Computed values

| Formula | Symmetry | System | Theory | Remark | Result |
|---|---|---|---|---|---|
| CsCl3 | R-3m | - | PBEsol | - | θD^el 141.5 K |
| Ag₂CdSiTeS₃ | Cm, no. 8 | - | r2SCAN with spin–orbit coupling | The undoped crystal's own electrons and holes change the coefficient by 10 μV/K or more up to 10¹⁸ per cm³ at 900 K, and the second set's often at heavier doping and lower temperature too. Those values hang on the gap, and on giving electrons and holes the same relaxation time. r2SCAN usually makes a gap too narrow. HSE06 gives these bands a gap of 1.49 eV | ni at 600 K 3.4e+15 cm^-3; ni at 900 K 1.4e+17 cm^-3 |
| Rb₁₀SrSn₁₂ | I4̄3m, no. 217 | T/K = 300 | r²SCAN | - | phonon frequency at 50% of cumulative κ_lat (grain size 100 nm) 18 cm⁻¹; phonon frequency at 90% of cumulative κ_lat (grain size 100 nm) 52 cm⁻¹ |
| MnNb₃Se₈ | P6̄m2, no. 187 | - | r2SCAN+rVV10 | - | Mn 3d projected DOS at the Fermi level (states/eV per Mn atom) 0.047; Nb 4d projected DOS at the Fermi level (states/eV per Nb atom) 0.97; Se 4p projected DOS at the Fermi level (states/eV per Se atom) 0.12 |
| NaGaCl₃Br | Cm, no. 8 | Cm site ordering, fraction of unlike pairs = 44% | PBEsol | - | formation energy -1.37 eV atom⁻¹ |
| Si₃AsH₆ | P3̄, no. 147 | - | r²SCAN | - | formation energy 0.01 eV atom⁻¹ |
| V₄OF₁₁ | P1, no. 1 | - | r2SCAN+U | - | hole effective mass at 9° from the b axis 10 m_e; m*h (29° off [101̄]) 19 m_e; m*h (11° off [11̄1]) 35 m_e |
| CsCd₄As₃ | P4/mmm, no. 123 | - | r2SCAN+rVV10 | - | E above hull 0.0 meV per atom; cohesion energy 2.27 eV atom⁻¹; crystallographic density Dx 6.14 g/cc |